| crystal | symmetry | functional | result |
|---|---|---|---|
| Sn2Ge2SeTe3 | P-1, #2 | N12 | volume of the unit cell (8 atoms) 221.3 Å³ |
| MnPd6Ga2 | C2/m, #12 | DFT-r2SCAN | unit cell volume (Z = 2) 264.2 Å³ |
| AuIn | Fm-3m | DFT-PBEsol | volume of the conventional unit cell 177.9 Å³; number of atoms in the cell 8 |
| Zn5S3Se2 | Cm | DFT (LDA) | cell volume 398.4 Å³; number of formula units Z 2 |
| K3CuO2 | Pnnm | r²SCAN+U | conventional cell volume 244.1 Å³; number of atoms in the cell 12 |
| CrPS | Pmn2_1, #31 | DFT-r2SCAN | unit cell volume (6 atoms) 99.90 Å³ |
| Pt2Cu2AsPS4 | Cm, #8 | DFT-PBEsol | unit cell volume 333.7 Å³; number of atoms in the cell 20 |
| Hf2Ta | P3m1, #156 | DFT-PBEsol | conventional cell volume (Z = 4) 241.8 Å³ |